AgZr4Se8 (space group R-3m, #166) by r²SCAN+rVV10 -> reflectance (450 nm) 27 %, reflectance (550 nm) 39 %, reflectance (633 nm) 40 %, reflectance (650 nm) 39 %
NbNiCu (space group P6/mmm) by DFT (r2SCAN) -> reflectance (450 nm) 66 %, reflectance (550 nm) 61 %, reflectance (633 nm) 57 %, reflectance (650 nm) 57 %
SrLa2YIr (space group P4/mmm, #123) by DFT (r2SCAN) -> reflectance (450 nm) 48 %, reflectance (550 nm) 53 %, reflectance (633 nm) 48 %, reflectance (650 nm) 47 %
Mg2Ag3Ga2 (space group C2/m) by DFT (r2SCAN) -> reflectance (450 nm) 66 %, reflectance (550 nm) 62 %, reflectance (633 nm) 60 %, reflectance (650 nm) 60 %